DFT results

| formula | space group | functional | colour CIELAB (L*) | colour CIELAB (a*) | colour CIELAB (b*) | colour CIELAB (C*) |
|---|---|---|---|---|---|---|
| Ba-Mg-Ir compound BaMg₂Ir | Cmcm, orthorhombic | r2SCAN | 77 | 3 | 0.00 | 3 |
| Mg-Bi compound Mg₇Bi | Fm3̄m, cubic | r2SCAN | 92 | -2 | -2 | 3 |
| La-Fe compound La₃Fe | P1̄, triclinic | r2SCAN | 80 | -1 | 0.00 | 1 |
| Nb-Sn compound NbSn₂ | P6₂22, hexagonal | r2SCAN | 78 | 2 | 2 | 2 |
| Sr₃Ir₈B₆ (strontium iridium boride) | Fmmm, orthorhombic | r2SCAN | 74 | 1 | 4 | 4 |
| Sc₂ZrO (scandium zirconium oxide) | Cmmm, orthorhombic | r2SCAN | 76 | -1 | 2 | 2 |
| CaP₃ (calcium phosphide) | C2/m, monoclinic | r2SCAN | 66 | 0.00 | -4 | 4 |
| Y2PtZn2 | C2/m | r2SCAN | 79 | 0.00 | 11 | 11 |
| Zr-Ru-Rh-Zn compound ZrRuRhZn | Pmmm, orthorhombic | r2SCAN | 77 | -4 | 0.00 | 4 |
| La-Ni-Rh-Sn compound La₂NiRhSn₄ | Amm2, orthorhombic | r2SCAN | 73 | 2 | 2 | 3 |
| Au6ZnGa2 | C2/m | r2SCAN | 90 | 0.00 | 6 | 6 |
| Mg-Pd-Ag compound Mg₂Pd₅Ag | Pbam, orthorhombic | r2SCAN | 79 | 2 | -2 | 3 |
| Ba-Mg-Pt compound BaMgPt | Pnma, orthorhombic | r2SCAN | 76 | 2 | 17 | 17 |
| Nb-Co-Ru compound NbCo₄Ru | F4̄3m, cubic | r2SCAN | 82 | -4 | 4 | 6 |
| Pd-Ga-Bi compound Pd₉Ga₂Bi | P4/mmm, tetragonal | r2SCAN | 85 | 0.00 | 1 | 1 |
| Y-Ag-Au compound Y₂AgAu₆ | C2/m, monoclinic | r2SCAN | 77 | -1 | 8 | 8 |
| C₂GeNTa₄ | P6̄m2, hexagonal | r2SCAN | 79 | -2 | 4 | 5 |
| ordered Zr₀.₈Ti₀.₂Fe | P4/mmm, tetragonal | r2SCAN | 76 | -1 | 0.00 | 1 |
| Ti2V3Ru | P63/mmc | r2SCAN | 80 | 3 | 2 | 3 |
| V₂CoPtH (vanadium cobalt platinum hydride) | P4/mmm, tetragonal | r2SCAN | 83 | -1 | 0.00 | 1 |
| Zr-Au compound Zr₄Au₃ | I4/mmm, tetragonal | r2SCAN | 78 | 1 | -3 | 4 |
| TaVGe | Pnma | r2SCAN | 76 | 3 | 0.00 | 3 |
| Co₂Ga₂IrMn₂Pt | P4̄m2, tetragonal | r2SCAN | 74 | -4 | -2 | 4 |
| Cu-Au-Zn compound CuAu₂Zn₄ | R3̄m, rhombohedral | r2SCAN | 94 | -8 | 22 | 23 |